Simulation summary

Q: What does DFT-PBEsol give for Hf$_2$InC (R-3m)?
A: The unit-cell volume (hexagonal axes) is 206.3 Å³ and the number of formula units Z is 3.

Q: What does r²SCAN+rVV10 give for NTe (P-6m2)?
A: The unit cell volume is 29.83 Å³, the number of atoms in the cell is 2 and the volume per atom is 14.92 Å³.

Task: estimate the SevenNet-0 (machine-learned potential) result for SrRu$_2$As$_2$ (I4/mmm).
Answer: cell volume 201.3 Å³ and number of atoms in the cell 10

Q: What does DFT-r2SCAN give for WMo$_2$N$_6$ (P-1)?
A: The cell volume (Z = 7) is 926.7 Å³ and the volume per atom is 14.71 Å³.

Q: What does DFT-PBEsol give for Pb3SeTe2 (P-3m1)?
A: The volume of the conventional unit cell is 189.9 Å³ and the number of formula units Z is 1.

Q: What does r²SCAN+rVV10 give for Zn$_2$Al$_2$PN$_5$ (Cmc2$_1$)?
A: The volume of the conventional unit cell (Z = 4) is 416.0 Å³.

Q: What does DFT-r2SCAN give for TaNiOs (P2$_1$/m)?
A: The unit cell volume (6 atoms) is 85.98 Å³ and the volume per atom is 14.33 Å³.

Task: estimate the vdW-DF result for LaSO (Cmce).
Answer: cell volume 495.9 Å³ and number of atoms in the cell 24